Computed values

Mo₃Se₄S₂ (space group P3m1, No. 156), (0001) slab, top layer S, then Mo, S and Se, from the bulk band edges by r2SCAN+rVV10 → surface EA 4.88 eV
AgCdInS₃ (space group Cm, No. 8), (010) slab, top layer AgCdInS₃, then AgCdInS₃, from the bulk band edges by r2SCAN+rVV10 → surface EA 5.08 eV
Dion–Jacobson RbNdTa₂O₇ (space group P4/mmm, No. 123), (100) slab, top layer Ta₂O₅, then RbNdO₂, from the bulk band edges by HSE (remark: 4f levels left out) → surface EA 3.07 eV
LaZnB5O10 (space group P21/c), (10-2) surface, ending in LaO over BO, from the bulk band edges by r²SCAN → surface EA 0.43 eV
C40 tungsten silicide, (101̄0) slab, top layer a half layer of Si, then Si, from the bulk band edges by r²SCAN → surface EA 4.09 eV
CaZn₂Sb₂ (space group P3̄m1, No. 164), (101̄1) slab, top layer Zn, then Sb, from the bulk band edges by HSE → surface EA 3.42 eV
LiCaUF₈ (space group I4̄, No. 82), (112) slab, top layer F, then F and F, from the bulk band edges by r2SCAN+U → surface EA 6.09 eV
C₁₀H₄O₄Pb (space group P1̄, No. 2), (001) slab, top layer Pb (out of PbO), then O (out of HO), H (out of HO), O (out of PbO) and C, from the bulk band edges by HSE → surface EA 2.14 eV
Sn₂H₃CPO₃Cl₂ (space group P1̄, No. 2), (010) slab, top layer H, then H, HC and SnPOCl, from the bulk band edges by HSE → surface EA 1.88 eV
barium closo-dodecaborate (BaB₁₂H₁₂) (space group P31c, No. 159), (112̄0) slab, top layer a half layer of H, then a half layer of H, a half layer of H, B, H, B, B, a half layer of H and B, from the bulk band edges by r²SCAN → surface EA 1.68 eV
BiIn₂S₄ (space group P4/nnc, No. 126), (100) slab, top layer 2 S, then BiIn₂, from the bulk band edges by r2SCAN+rVV10 → surface EA 4.22 eV
LiBS₂O₈ (space group Pc, No. 7), (010) slab, top layer a half layer of O, then O, O, LiO, S, S, B, O, O, O, O, O, O, O, O, B, S, S, LiO, O, O, 2 O and O, from the bulk band edges by r²SCAN → surface EA 2.33 eV
Cu2MnGeSe4 (space group Pmn21), (110) surface, ending in MnSe over CuSe, from the bulk band edges by HSE → surface EA 4.26 eV
CsH₃P₂O₆ (space group P1̄, No. 2), (110) slab, top layer P, then CsO, from the bulk band edges by HSE → surface EA -0.35 eV
Cu₃PSe₃S (space group Cm, No. 8), (001) slab, top layer a half layer of Cu, then Se, from the bulk band edges by r²SCAN → surface EA 4.26 eV
Sr2BN2F (space group Pnma), (210) surface, ending in N over F, from the bulk band edges by HSE → surface EA 0.74 eV
BaZn(CO₃)₂ (space group R3̄, No. 148), (0001) slab, top layer a half layer of Zn, then CO₃, from the bulk band edges by r²SCAN → surface EA 2.19 eV
BeZnTe2 (space group P3m1), (11-20) surface, 10.3 Å film by HLE17 → surface EA 3.90 eV
orthorhombic antiperovskite Ca₃SiO (space group Pnma, No. 62), (100) slab, top layer Ca, then CaSiO, from the bulk band edges by r²SCAN (remark: The ionisation energy lies outside the usual range, so it may be wrong) → surface EA 1.39 eV
Ba3CaRuO6 (space group R-3c), (11-20) surface, ending in 2 Ba over 2 O, from the bulk band edges by HSE (remark: The ionisation energy lies outside the usual range, so it may be wrong) → surface EA 0.70 eV
Ra₂MgF₆ (space group I4/mmm, No. 139), (100) slab, 6.1 Å film by HSE → surface EA 1.62 eV
CoGaCr₂O₆ (space group R3, No. 146), (112̄0) slab, top layer O, then 2 O, from the bulk band edges by HSE → surface EA 3.89 eV
dolerophanite (copper(II) oxysulfate), (101̄) slab, top layer O, then O and Cu, from the bulk band edges by r²SCAN → surface EA 6.07 eV
Ba₂NiF₆ (space group I4/mmm, No. 139), (101) slab, top layer a half layer of F, then Ba, from the bulk band edges by r2SCAN+U → surface EA 2.20 eV